| Formula | Symmetry | Method | Remark | Result |
|---|---|---|---|---|
| HNb | #139 | r2SCAN meta-GGA | - | cell volume V (Z = 2) 40.25 Å³ |
| GeTe4Zr | #36 | RPBE | it relaxed far from the starting structure | cell volume V 999.6 Å³; number of formula units Z 4 |
| Br2CsF | #123 | AM05 | - | cell volume V (4 atoms) 134.9 Å³ |
| Mo6Fe5BeB6 | Pmn21 | r2SCAN meta-GGA | - | cell volume V (36 atoms) 371.2 Å³ |
| HfIr2In | Fm-3m | r2SCAN+rVV10 | - | cell volume V (16 atoms) 270.2 Å³ |
| As2Cu2SSe | #7 | rev-vdW-DF2 | - | cell volume V 212.7 Å³; number of atoms in the cell 12 |
| CoNbRuSi2 | #119 | r2SCAN meta-GGA | - | cell volume V 137.8 Å³; number of atoms in the cell 10 |
| Cu2S4SnTl2 | #72 | r2SCANh | - | cell volume V (Z = 4) 829.1 Å³ |
| AuCu2Y3 | #164 | DFT (PBE) | - | cell volume V 131.8 Å³; number of formula units Z 1; volume per atom 21.97 Å³ |
| AgAuZn2 | #123 | SCAN | - | cell volume V (4 atoms) 60.72 Å³; volume per atom 15.18 Å³ |
| RuSiZr | #189 | DFT (PBEsol) | - | cell volume V (Z = 3) 140.3 Å³ |
| IrW | #10 | DFT (PBEsol) | - | cell volume V 237.1 Å³; number of formula units Z 8; volume per atom 14.82 Å³ |